DFT results

Task: estimate the r2SCAN meta-GGA result for MnPF (space group P-1).
Answer: mean Bader basin volume (Mn) 11.4 Å³, mean Bader basin volume (P) 22.5 Å³ and mean Bader basin volume (F) 13.9 Å³

Q: What does r2SCAN meta-GGA give for monoclinic Ag8Te2S (space group C2/m)?
A: The mean Bader basin volume (Ag) is 19.6 Å³, the mean Bader basin volume (Te) is 28.3 Å³ and the mean Bader basin volume (S) is 21.7 Å³.

Q: What does r2SCAN meta-GGA give for tetragonal TiNb2Mn (space group I4/mmm)?
A: The mean Bader basin volume (Ti) is 10.7 Å³, the mean Bader basin volume (Nb) is 18.2 Å³ and the mean Bader basin volume (Mn) is 15.9 Å³.

Q: What does r2SCAN meta-GGA give for orthorhombic YPdGe2 (space group Immm)?
A: The mean Bader basin volume (Y) is 15.9 Å³, the mean Bader basin volume (Pd) is 20.4 Å³ and the mean Bader basin volume (Ge) is 20.4 Å³.

Q: What does r2SCAN meta-GGA give for tetragonal LaPd2Ge2 (space group P4/nmm)?
A: The mean Bader basin volume (La) is 21.6 Å³, the mean Bader basin volume (Pd) is 20.1 Å³ and the mean Bader basin volume (Ge) is 17.8 Å³.

Q: What does r2SCAN meta-GGA give for orthorhombic W5Mo6Al (space group Immm)?
A: The mean Bader basin volume (W) is 16.7 Å³, the mean Bader basin volume (Mo) is 15.9 Å³ and the mean Bader basin volume (Al) is 9.2 Å³.

Q: What does r2SCAN+rVV10 give for monoclinic InGeF3 (space group Cm)?
A: The mean Bader basin volume (In) is 32.4 Å³, the mean Bader basin volume (Ge) is 18.4 Å³ and the mean Bader basin volume (F) is 15.7 Å³.

Task: estimate the r2SCAN meta-GGA result for tetragonal Pd6AlSn (space group P4/mmm).
Answer: mean Bader basin volume (Pd) 16.6 Å³, mean Bader basin volume (Al) 7.4 Å³ and mean Bader basin volume (Sn) 15.4 Å³